## Sr$_4$AuZn$_3$ (Pmm2)
vdW-DF-C09 results
unit cell volume (8 atoms): 231.7 Å³